{"formula": "CaSrKRbSb2", "sg": "Pmm2", "xc": "SG4", "remark": "doubtful: it includes the strain energy of another functional's geometry", "energy of mixing from RbKCa2Sb2 and RbKSr2Sb2 in the P4mm structure [meV/atom]": 8.966}